Computed values

Mn4MgS8 [R-3m] by hybrid DFT (HSE06) -> calculated Eg 0.29 eV
Hf7Si [Fmmm] by DFT (r2SCAN) -> mean atomic volume 21.0 Å³ per atom